Calculated properties

r²SCAN run on Y3Ga2 (P4/mbm) finished: ⟨V_Bader⟩(Y) = 20.7 Å³, ⟨V_Bader⟩(Ga) = 32.4 Å³
r²SCAN run on B2 HoCd finished: σ_abs/V for a small spherical nanoparticle in water at λ = 400–700 nm = 18 μm²/μm³, σ_abs/V for a small spherical nanoparticle in water at λ = 700–1350 nm = 6.3 μm²/μm³